Calculated properties

Calculations on Ti3HfO8 [P-4m2, #115] with GGA-PBE yield a volume of the unit cell of 147.8 Å³ and a number of atoms in the cell of 12.
Calculations on CsLiMnS2 [I-4m2] with r²SCAN yield a volume of the unit cell (Z = 2) of 240.3 Å³ and a volume per atom of 24.03 Å³.
Calculations on BeNaH3 [C2/m, #12] with HSE yield a volume of the unit cell of 243.6 Å³ and a number of formula units Z of 4.
Calculations on Zn4LaCa [Imm2, #44] with PET-OMat-S (machine-learned potential) yield a volume of the unit cell of 264.7 Å³ and a number of atoms in the cell of 12.